Within DFT-r2SCAN, orthorhombic Ca2S4Si [Pnma] (at 600 K) is found to have a single-grain lattice thermal conductivity κl (a axis, 100 nm grain) of 1.1 W/(m·K), a κL along b in a single 100 nm grain of 1.6 W/(m·K) and a phonon thermal conductivity in the c direction inside one 100 nm grain of 2.3 W/(m·K).

Within r2SCAN+rVV10, MgHgTe2 [R3m] (at 300 K) is found to have a single-grain lattice thermal conductivity κl (a axis, 100 nm grain) of 1.3 W/(m·K), a κL along b in a single 100 nm grain of 1.3 W/(m·K) and a phonon thermal conductivity in the c direction inside one 100 nm grain of 0.59 W/(m·K).

KGe3As3 [Pnma] (at 300 K) was studied in r2SCAN+rVV10, where its single-grain lattice thermal conductivity κl (a axis, 100 nm grain) equals 0.91 W/(m·K), its κL along b in a single 100 nm grain equals 4.2 W/(m·K) and its phonon thermal conductivity in the c direction inside one 100 nm grain equals 0.33 W/(m·K).

tetragonal Ba2CuO6W [I4/mmm] (at 300 K) was studied in DFT-r2SCAN, where its single-grain lattice thermal conductivity κl (a axis, 100 nm grain) equals 4.6 W/(m·K), its κL along b in a single 100 nm grain equals 4.6 W/(m·K) and its phonon thermal conductivity in the c direction inside one 100 nm grain equals 2.6 W/(m·K).